| Formula | Space group | Functional | Result |
|---|---|---|---|
| hexagonal SnNb3S6 | No. 193 | r²SCAN | electric field gradient Vzz at Sn -1.76 ×10²¹ V/m²; ηQ(Sn) 0.00; electric field gradient Vzz at S 2.91 ×10²¹ V/m²; ηQ(S) 0.66; S NQCC (absolute value) 4.88 MHz; highest ν_NQR(S) 2.61 MHz |
| Rb3CeBi3S8 | R-3m | r2SCAN+rVV10 | electric field gradient Vzz at Rb -5.43 ×10²¹ V/m²; ηQ(Rb) 0.39; Rb NQCC (absolute value) 17.5 MHz; highest ν_NQR(Rb) 8.98 MHz; electric field gradient Vzz at Ce 6.57 ×10²¹ V/m²; ηQ(Ce) 0.00 |
| orthorhombic K3LuAs2 | No. 72 | r2SCAN+rVV10 | electric field gradient Vzz at Lu -12.8 ×10²¹ V/m²; ηQ(Lu) 0.16; Lu NQCC (absolute value) 1083 MHz; highest ν_NQR(Lu) 232 MHz; electric field gradient Vzz at As 4.92 ×10²¹ V/m²; ηQ(As) 0.00 |
| Ni3Si | Pmmn | r²SCAN | electric field gradient Vzz at Si 0.40 ×10²¹ V/m²; ηQ(Si) 0.80 |
| orthorhombic CaAgScTe3 | No. 63 | r2SCAN+rVV10 | electric field gradient Vzz at Sc 1.69 ×10²¹ V/m²; ηQ(Sc) 0.45; Sc NQCC (absolute value) 8.97 MHz; highest ν_NQR(Sc) 1.88 MHz |
| LiAg3Ru2O6 | C2/m | r²SCAN | electric field gradient Vzz at Li -0.05 ×10²¹ V/m²; ηQ(Li) 0.09; Li NQCC (absolute value) 0.047 MHz; highest ν_NQR(Li) 0.023 MHz; electric field gradient Vzz at Ru -13.3 ×10²¹ V/m²; ηQ(Ru) 0.03 |
| rhombohedral Ta2CrAl3 | No. 166 | r²SCAN | electric field gradient Vzz at Ta 6.30 ×10²¹ V/m²; ηQ(Ta) 0.01; Ta NQCC (absolute value) 483 MHz; highest ν_NQR(Ta) 104 MHz; electric field gradient Vzz at Cr 0.88 ×10²¹ V/m²; ηQ(Cr) 0.71 |
| tetragonal MgAg4Zn5 | No. 123 | r²SCAN | electric field gradient Vzz at Mg -0.16 ×10²¹ V/m²; ηQ(Mg) 0.00; Mg NQCC (absolute value) 0.772 MHz; highest ν_NQR(Mg) 0.232 MHz |
| tetragonal Ca2Au4InGa3 | No. 115 | r²SCAN | electric field gradient Vzz at Ca 0.88 ×10²¹ V/m²; ηQ(Ca) 0.10; Ca NQCC (absolute value) 0.866 MHz; highest ν_NQR(Ca) 0.185 MHz; electric field gradient Vzz at In -6.16 ×10²¹ V/m²; ηQ(In) 0.00 |
| tetragonal Ag4SbSe | No. 123 | r²SCAN | electric field gradient Vzz at Ag 1.56 ×10²¹ V/m²; ηQ(Ag) 0.53; electric field gradient Vzz at Sb -8.33 ×10²¹ V/m²; ηQ(Sb) 0.00; Sb NQCC (absolute value) 109 MHz; highest ν_NQR(Sb) 32.8 MHz |
| tetragonal Pr2O2Te | No. 139 | r²SCAN | electric field gradient Vzz at O 0.76 ×10²¹ V/m²; ηQ(O) 0.00; O NQCC (absolute value) 0.469 MHz; highest ν_NQR(O) 0.141 MHz |
| orthorhombic Mn2FeAl | No. 25 | r²SCAN | electric field gradient Vzz at Fe -0.88 ×10²¹ V/m²; ηQ(Fe) 0.77; electric field gradient Vzz at Al 0.55 ×10²¹ V/m²; ηQ(Al) 0.56; Al NQCC (absolute value) 1.96 MHz; highest ν_NQR(Al) 0.559 MHz |
| tetragonal CaAu6Al | No. 123 | r²SCAN | electric field gradient Vzz at Ca 2.71 ×10²¹ V/m²; ηQ(Ca) 0.00; Ca NQCC (absolute value) 2.68 MHz; highest ν_NQR(Ca) 0.573 MHz; electric field gradient Vzz at Al -0.70 ×10²¹ V/m²; ηQ(Al) 0.00 |
| triclinic CuTi5S10 | No. 2 | r²SCAN | electric field gradient Vzz at Cu 1.07 ×10²¹ V/m²; ηQ(Cu) 0.05; Cu NQCC (absolute value) 5.70 MHz; highest ν_NQR(Cu) 2.85 MHz |
| HfNi4Si2 | P42/mnm | r²SCAN | electric field gradient Vzz at Hf -5.87 ×10²¹ V/m²; ηQ(Hf) 0.52; Hf NQCC (absolute value) 479 MHz; highest ν_NQR(Hf) 99.7 MHz; electric field gradient Vzz at Ni 0.78 ×10²¹ V/m²; ηQ(Ni) 0.04 |
| monoclinic C2H10Li2N2O8S2 | No. 15 | r2SCAN+rVV10 | electric field gradient Vzz at N 2.45 ×10²¹ V/m²; ηQ(N) 0.24; N NQCC (absolute value) 1.21 MHz; highest ν_NQR(N) 0.980 MHz; electric field gradient Vzz at S -2.19 ×10²¹ V/m²; ηQ(S) 0.17 |
| tetragonal Pt6TlSn | No. 123 | r²SCAN | electric field gradient Vzz at Tl 3.68 ×10²¹ V/m²; ηQ(Tl) 0.00; electric field gradient Vzz at Sn -1.81 ×10²¹ V/m²; ηQ(Sn) 0.00 |
| SrY12Ni6 | Im-3 | r²SCAN | electric field gradient Vzz at Y -5.50 ×10²¹ V/m²; ηQ(Y) 0.50; electric field gradient Vzz at Sr 0.00 ×10²¹ V/m²; electric field gradient Vzz at Ni 7.45 ×10²¹ V/m²; ηQ(Ni) 0.39; Ni NQCC (absolute value) 29.2 MHz |
| triclinic C13H17ClN4O | No. 2 | r2SCAN+rVV10 | electric field gradient Vzz at O -15.6 ×10²¹ V/m²; ηQ(O) 0.11; O NQCC (absolute value) 9.63 MHz; highest ν_NQR(O) 2.88 MHz; electric field gradient Vzz at Cl 3.42 ×10²¹ V/m²; ηQ(Cl) 0.72 |
| hexagonal ScHfAu2Ga2 | No. 187 | r²SCAN | electric field gradient Vzz at Sc -2.54 ×10²¹ V/m²; ηQ(Sc) 0.00; Sc NQCC (absolute value) 13.5 MHz; highest ν_NQR(Sc) 2.89 MHz; electric field gradient Vzz at Hf -7.53 ×10²¹ V/m²; ηQ(Hf) 0.00 |
| monoclinic LaNi3As2 | No. 12 | r²SCAN | electric field gradient Vzz at La -4.07 ×10²¹ V/m²; ηQ(La) 0.19; La NQCC (absolute value) 20.3 MHz; highest ν_NQR(La) 4.33 MHz |
| trigonal Sc9In3O2 | No. 164 | r²SCAN | electric field gradient Vzz at O -0.04 ×10²¹ V/m²; ηQ(O) 0.00; O NQCC (absolute value) 0.025 MHz; highest ν_NQR(O) 0.007 MHz |
| hexagonal Ho3CuSnS7 | No. 173 | r²SCAN | electric field gradient Vzz at Cu 9.84 ×10²¹ V/m²; ηQ(Cu) 0.00; Cu NQCC (absolute value) 52.3 MHz; highest ν_NQR(Cu) 26.2 MHz; electric field gradient Vzz at Sn -3.41 ×10²¹ V/m²; ηQ(Sn) 0.00 |
| ScZn2Al | P4/mmm | r²SCAN | electric field gradient Vzz at Sc -0.16 ×10²¹ V/m²; ηQ(Sc) 0.00; Sc NQCC (absolute value) 0.829 MHz; highest ν_NQR(Sc) 0.178 MHz; electric field gradient Vzz at Zn 2.24 ×10²¹ V/m²; ηQ(Zn) 0.61 |